When HfTaW2Si2 [Fmm2] is calculated with PET-OMat-S (machine-learned potential), the conventional cell volume is 379.2 Å³ and the number of atoms in the cell is 24.

We ran HSE on InAgAuPd [#119] and found that its cell volume (Z = 2) is 140.1 Å³ and its volume per atom is 17.51 Å³.

We ran r²SCAN on Fe13Si2 [P-1] and found that its unit cell volume (15 atoms) is 172.9 Å³.

When La2GeI2 [P3m1] is calculated with r²SCAN+rVV10, the volume of the conventional unit cell (5 atoms) is 186.9 Å³ and the volume per atom is 37.38 Å³.

When W2TeO9 [#65] is calculated with PET-OMat-S (machine-learned potential), the unit cell volume (24 atoms) is 369.3 Å³.

When NiPuSi3 [#10] is calculated with r²SCAN, the unit cell volume is 164.8 Å³ and the number of formula units Z is 2.

When PrNdF6 [C2] is calculated with r²SCAN, the unit cell volume (Z = 6) is 624.0 Å³ and the volume per atom is 13.00 Å³.

When ZrMgO3 [#155] is calculated with PET-OMAD-S (machine-learned potential), the unit cell volume (hexagonal axes, Z = 6) is 370.2 Å³.